Task: estimate the PET-OMat-S (machine-learned potential) result for AgCuSn (#38).
Answer: cell volume 114.3 Å³ and number of atoms in the cell 6

Task: estimate the PET-OMat-S (machine-learned potential) result for Cu4TiS4 (I-42m).
Answer: cell volume (18 atoms) 314.8 Å³

Task: estimate the PBE+D3 result for KHF₂ (#140).
Answer: cell volume (Z = 4) 221.6 Å³

Q: What does rVV10 give for Ti₃Te₄ (#166)?
A: The cell volume (hexagonal axes, Z = 3) is 555.2 Å³.